{"compound": "cubic PbTe(100) covered by orthorhombic CuTe(001)", "method": "r2SCAN+rVV10", "remark": "this method failed a lab check: work of separation", "work of separation [J/m²]": 0.34}
{"compound": "AgBiPdS₃", "space_group": "P2₁2₁2₁, No. 19", "method": "DFT-r2SCAN", "volume [Å³ per atom]": 22.1}
{"compound": "zinc sulphide (ZnS)", "system": "interstitial Cl (Clᵢ) diffusion, zinc-blende, +1 charge state", "method": "DFT-r2SCAN", "remark": "this method missed its lab check", "migration barrier (in all three dimensions) [eV]": 0.72}
{"compound": "CoPt₂Cu₂", "space_group": "R3̄m, No. 166", "system": "(101̄1)-oriented surface, 4.6 Å film", "method": "DFT-PBEsol", "mean distance to the nearest neighbour [Å]": 2.469, "distance between the film's outermost nuclei [Å]": 3.833, "shortest distance between two atoms [Å]": 2.410}
{"compound": "Cs₃TlCe₂Te₆", "space_group": "C2/m, No. 12", "method": "DFT-HSE06", "calculated least direct gap [eV]": 0.97, "calculated band gap with spin-orbit coupling [eV]": 0.80, "calculated least direct gap with spin-orbit coupling [eV]": 0.80}
{"compound": "MgZr₃N", "space_group": "Pmmm, No. 47", "system": "at 12 GPa", "method": "DFT-r2SCAN", "lowest optical phonon at the zone centre (negative if imaginary) [cm⁻¹]": 139.8}
{"compound": "FrRbSnO₃", "space_group": "C2/c, No. 15", "method": "r2SCAN + spin-orbit coupling", "valence spin splitting [meV]": 0.00, "valence spin splitting coefficient α [eV Å]": 0.00, "conduction spin splitting [meV]": 0.00, "conduction spin splitting coefficient α [eV Å]": 0.00}
{"compound": "BaSrAlNbO6", "space_group": "F-43m", "method": "DFT-HSE06", "calculated band gap [eV]": 4.50}
{"compound": "Ag₂Al₂Se₃S", "space_group": "C2, No. 5", "method": "DFT-r2SCAN", "energy above hull [meV/atom]": 3, "cohesive energy [eV/atom]": 3.71, "density [g/cm³]": 4.72}
{"compound": "ZrTaSi", "space_group": "Imma, No. 74", "method": "DFT-PBEsol", "lowest optical phonon at the zone centre (negative if imaginary) [cm⁻¹]": 76.91}
{"compound": "Mo₁₂Al₃Si", "space_group": "Pmmm, No. 47", "method": "DFT-r2SCAN", "plasma frequency [eV]": 4.31, "rms Fermi velocity [×10⁵ m/s]": 4.59, "resistivity times mean free path [×10⁻¹⁶ Ω m²]": 13.0, "lowest plasma frequency [eV]": 3.95, "highest plasma frequency [eV]": 4.48, "resistivity times mean free path along best axis [×10⁻¹⁶ Ω m²]": 11.9}
{"compound": "ruthenium tetraphosphide (RuP₄)", "space_group": "C222₁, No. 20", "method": "LDA+U", "elastic Debye temperature [K]": 638.8}
{"compound": "LaIrO3", "space_group": "Pnma", "method": "DFT-HSE06", "calculated least direct gap [eV]": 2.30}
{"compound": "Sc₆Ni₂Pd", "space_group": "Immm, No. 71", "method": "DFT-r2SCAN", "volume [Å³ per atom]": 19.2}
{"compound": "Cr23C6-type Ni₂₃B₆", "method": "DFT-r2SCAN", "bulk modulus [GPa]": 239}
{"compound": "Y2O2(SeO4)", "space_group": "I41/acd", "method": "DFT-r2SCAN", "bulk modulus [GPa]": 126}
{"compound": "CaYV₂O₆", "space_group": "P2₁, No. 4", "method": "r2SCAN+U", "elastic constant (C11) [GPa]": 301, "elastic constant (C12) [GPa]": 147, "elastic constant (C13) [GPa]": 120, "elastic constant (C22) [GPa]": 286, "elastic constant (C23) [GPa]": 115, "elastic constant (C33) [GPa]": 334}
{"compound": "Cs₄P₂Se₉", "space_group": "C2/c, No. 15", "method": "r2SCAN+rVV10", "gap slope with pressure [meV/GPa]": -31.1, "calculated gap slope with log volume [eV]": 0.45, "calculated least direct gap slope with log volume [eV]": 0.45, "hydrostatic bulk modulus [GPa]": 14.5}
{"compound": "RbTlAu₂I₄", "space_group": "I222, No. 23", "method": "r2SCAN+rVV10", "distance to the next valence band [eV]": 0.15}
{"compound": "melt-quenched amorphous Si₀.₆₈Ca₀.₂₆B₀.₀₆O₀.₇₇N₀.₆₃", "method": "r2SCAN+rVV10", "remark": "a learned potential made the glass", "harmonic heat capacity (100 K) [J/(g K)]": 0.243, "harmonic heat capacity (150 K) [J/(g K)]": 0.394, "harmonic heat capacity (200 K) [J/(g K)]": 0.521, "harmonic heat capacity (250 K) [J/(g K)]": 0.628, "harmonic heat capacity (300 K) [J/(g K)]": 0.716, "harmonic heat capacity (400 K) [J/(g K)]": 0.846}
{"compound": "RaMnTeO₆", "space_group": "P312, No. 149", "system": "at 2 GPa", "method": "DFT-HSE06", "largest spin moment on one atom [μB]": 2.924}
{"compound": "BaCa₄Ag₂", "space_group": "P2₁/m, No. 11", "method": "DFT-r2SCAN", "formation energy [eV per atom]": -0.15}
{"compound": "scandium monogermanide (ScGe)", "space_group": "Cmcm, No. 63", "system": "+1.5% shear strain between [001] and [100]", "method": "PET-OMAD-S (machine-learned potential)", "lowest optical phonon at the zone centre (negative if imaginary) [cm⁻¹]": 107.5}
{"compound": "Au₁₄GaSb", "space_group": "Amm2, No. 38", "method": "DFT-r2SCAN", "states at the Fermi level per eV per atom of its element (Au 5d)": 0.092, "states at the Fermi level per eV per atom of its element (Ga 4s)": 0.11, "states at the Fermi level per eV per atom of its element (Ga 4p)": 0.33, "states at the Fermi level per eV per atom of its element (Sb 5s)": 0.074, "states at the Fermi level per eV per atom of its element (Sb 5p)": 0.43}